Within PBEsol, TaW$_7$ (Im$\bar{3}$m) is found to have a phonon-limited resistivity at 300 K of 4.2 μΩ cm.